When tetragonal LiRuBr₄ (lithium ruthenium bromide) (I4̄) is calculated with SevenNet-0 (machine-learned potential), the formation energy is -0.69 eV atom⁻¹.
We ran DFT (r2SCAN) on KSbO2 (C2/c) and found that its G-modulus is 18.4 GPa, its modulus of elasticity in tension is 46.1 GPa, its Poisson's ratio (μ) is 0.25, its D_calc is 4.25 g/cc, its bulk modulus −V(∂P/∂V) is 23.2 GPa and its A^U is 3.4.
We ran r²SCAN+rVV10, from the Fermi surface on trigonal LaMg₂Bi₂ intermetallic (P3̄m1) and found that its average plasma frequency is 3.24 eV.
We ran DFT (r2SCAN) on monoclinic Cu₂SnS₂ (copper tin sulfide) (Pm) and found that its G-modulus is 13.0 GPa, its modulus of elasticity in tension is 35.4 GPa, its Poisson's ratio (μ) is 0.36, its D_calc is 5.17 g/cc, its bulk modulus −V(∂P/∂V) is 35.7 GPa and its A^U is 1.8.